First-principles data

Ta₃ZrC₄ [Pm-3m] was studied in LDA, where its average DOS within approximately ±0.2 eV of the Fermi level equals 0.294 states/eV per atom.

K2S2O6 [P321] was studied in r2SCAN+rVV10, where its magnetic moment per atom equals 0.00 μB/atom.

Within r2SCAN+rVV10, U₃PaK₄Se₈ [R-3m] is found to have a cohesive energy Ec of 4.74 eV/atom, a crystallographic density Dx of 6.08 g/cm3 and an E_form (SOC) of -1.590 eV/atom.

Within HSE06, Al vacancy in amorphous Zr2Al2O7 (remark: this method missed its lab check; a learned potential made the glass) is found to have a σ of the vertical level E − EV over sites, q = -2 → -3 of 0.29 eV.

Within r2SCAN + SOC, Sb2TeS2 [R3m] (remark: The undoped crystal's own electrons and holes change the coefficient by 10 μV/K or more up to 10¹⁸ per cm³ at 600 K and up to 10¹⁹ at 900 K, and the second set's often at heavier doping and lower temperature too. Those values hang on the gap, and on giving electrons and holes the same relaxation time. r2SCAN usually makes a gap too narrow. HSE06 gives these bands a gap of 0.70 eV) is found to have a S (undoped, τ ∝ 1/DOS, 600 K) of -257 μV K⁻¹ and a S (undoped, τ ∝ 1/DOS, 900 K) of -227 μV K⁻¹.

Within r2SCAN+rVV10, ZrIn₂Br₆ [P4/mnc] is found to have an E(VB) − E(VB−1) of 0.00 eV.

HfRh3 on Ge(111) was studied in r2SCAN with HSE06 band edges (remark: this method failed its lab check), where its n-type barrier height equals 0.69 eV and its p-type barrier height equals -0.03 eV.

Na2B2O4(OH)4·6H2O [P-1] was studied in HSE06, where its theoretical 1L band gap equals 5.70 eV.

Within r2SCAN, BaZn2 [C2/m] is found to have a DOS(EF) of 0.43 per eV per atom.

Within r2SCAN+rVV10 with HSE06 band edges, interstitial tellurium in Ba₂OTe [P4/nmm] is found to have an E(+2/+1) - E_VBM of 0.40 eV, an E_CBM - E(+2/+1) of 2.21 eV, an E(+1/0) - E_VBM of 0.63 eV, a donor ionization energy (+1/0) of 1.98 eV, an acceptor ionization energy (0/−1) of 2.30 eV and an E_CBM - E(0/−1) of 0.31 eV.

Within r2SCAN with HSE06 band edges, a silver vacancy defect in AgKO [I4/mmm] (in the growth that favours it most) is found to have a defect formation energy ΔHD,q (q = +1, EF = EV) of 1.10 eV, a defect formation energy ΔHD,q (q = 0, EF = EV) of 1.31 eV and a defect formation energy ΔHD,q (q = -1, EF = EV) of 2.70 eV.

ZnMg₄Ba [Pmma] was studied in r2SCAN, where its atomic volume equals 27.2 A^3/atom.

PbInBaH [P3m1] was studied in r2SCAN+rVV10, where its distance to the convex hull equals 4 meV/atom, its cohesive energy Ec equals 3.13 eV/atom, its crystallographic density Dx equals 7.07 g/cm3 and its E_form (SOC) equals -0.563 eV/atom.

SrCaVP₂O₈ [P-1] was studied in r2SCAN+U shifted to the HSE06 gap, where its long-wavelength refractive index equals 1.69, its high-frequency dielectric constant ε∞ equals 2.87, its 589 nm refractive index equals 1.71, its static electronic birefringence equals 0.021, its birefringence at 589 nm equals 0.023 and its Abbe number (νd) equals 60.

Within r2SCAN+rVV10, CeRbTeCl₂ [Cmcm] is found to have an electron band mass of 0.59 mₑ.

Within r2SCAN+rVV10, Nb₂CuS₆ [C2/m] is found to have a reflectivity (450 nm) of 33 %, a reflectivity (550 nm) of 39 %, a reflectivity (633 nm) of 36 % and a reflectivity (650 nm) of 35 %.

Within r2SCAN, AlZn₂Au₄ [I4/mmm] (+0.8% biaxial strain in the (001) plane) is found to have an atomic volume of 17.1 A^3/atom.

Silicon on the zinc site in wurtzite-derived zinc silicon nitride was studied in HSE06 (remark: further charges may be stable), where its E(+2/0) - E_VBM equals 4.14 eV and its E_CBM - E(+2/0) equals 0.69 eV.

a-Si₀.₈₉Al₀.₁₁O₀.₂₅N₁.₁₃ was studied in r2SCAN (remark: a learned potential made the glass), where its static dielectric constant ε0 equals 8.768.

Within vdW-DF3-opt1, Si5C2Ge2Sn [R3m] is found to have an average DOS within approximately ±0.2 eV of the Fermi level of 0.269 states/eV per atom.

Fe2Pd6Cu [Fmmm] was studied in r2SCAN + SOC, where its magnetic anisotropy constant K equals 0.050 MJ/m³ and its magnetization due to electron spin equals 0.80 T.

Within r2SCAN+rVV10, wurtzite aluminum antimonide is found to have an aluminum phonon band centre of 278 1/cm and an antimony phonon band centre of 121 1/cm.

Within r2SCAN, Ge7Si9 [Pm] is found to have an elastic modulus c11 of 150 GPa, an elastic modulus c12 of 53.8 GPa, an elastic modulus c13 of 53.6 GPa, an elastic modulus c22 of 180 GPa, an elastic modulus c23 of 25.5 GPa and an elastic modulus c33 of 179 GPa.

Within r2SCAN, Nb₄Ag₂O₁₁ [R3c] is found to have an average QTAIM charge of Ag of 0.75 e, an average QTAIM charge of Nb of 2.90 e and an average QTAIM charge of O of -1.19 e.